DFT results

r²SCAN with HSE06 band edges run on NbLuO4 in P2/c, O_{i} finished: unpaired electrons (charge +2) = 0.00, unpaired electrons (charge +1) = 1, unpaired electrons (charge 0) = 0.00, unpaired electrons (charge -2) = 0.00
r2SCAN run on AuCo14 in P42/mnm finished: largest atomic moment = 2.06 μB, magnetisation = 1.79 T, size of the spin polarisation at Fermi level = 69 %, lead of parallel spins over the best other order = 118 meV per magnetic atom
r²SCAN with HSE06 band edges run on zinc-blende ZnS in F-43m, Zn on S's site, in the growth that favours it most finished: formation energy with Fermi level at valence band top (charge +2) = -0.52 eV, formation energy with Fermi level at valence band top (charge +1) = 1.23 eV, formation energy with Fermi level at valence band top (charge 0) = 3.28 eV, formation energy with Fermi level at valence band top (charge -2) = 9.78 eV
HSE06 run on SrYAgSTe2 in Cmcm, neutral Ag-on-Y antisite, 36-atom cell, from the pure elements (remark: doubtful: it includes the strain energy of another functional's geometry) finished: formation energy = 6.04 eV
DD-RSH-CAM run on CrMgO4 in Cmcm finished: computed excess of the least direct gap over the band gap by DD-RSH-CAM = 0.09 eV
r2SCAN run on LiCsSe in P4/nmm (remark: doubtful) finished: electron effective mass = 0.65 m_e
r2SCAN run on BaLaZn10 in Pmmm finished: resistivity times mean free path along worst axis = 22.9 ×10⁻¹⁶ Ω m²
r2SCAN run on AlWTaTi in P4mm finished: states at Fermi level with spin-orbit coupling = 0.49 per eV per atom, cohesive energy with spin-orbit coupling = 6.08 eV/atom
r2SCAN run on SrNi3Ge2 in P63/mmc, (10-13) surface, no spin finished: surface energy = 1.29 J/m2
r²SCAN+rVV10 with HSE06 band edges run on PbS(100)/WSe2(0001) heterointerface finished: valence offset (film less substrate) = 0.745 eV
r2SCAN run on hafnium tantalum zirconium aluminum oxide glass (Ta/(Hf+Ta+Zr+Al) = 0.28, Zr/(Hf+Ta+Zr+Al) = 0.09, Al/(Hf+Ta+Zr+Al) = 0.05) (remark: a learned potential made the glass) finished: static dielectric constant = 18.299
LDA run on AlIn2N2As in Imm2, N_{As}^0, 30-atom supercell, referenced to the pure elements (remark: doubtful: it includes the strain energy of another functional's geometry) finished: formation energy = -0.33 eV
HSE06 run on AuHgCsS2 in Cmme finished: computed least direct gap = 2.58 eV, computed band gap with spin-orbit coupling = 2.42 eV, computed least direct gap with spin-orbit coupling = 2.51 eV
r2SCAN run on Ni3PtSi4 in Pmm2 finished: volume = 12.2 Å³/atom
HSE06 run on VHfBa2S6 in Fm-3m finished: computed band gap = 0.00 eV
HSE06 with spin-orbit coupling where it matters, at 300 K run on pyrite-type PtP2 finished: density-of-states mass of the holes in HSE06 = 1.31 mₑ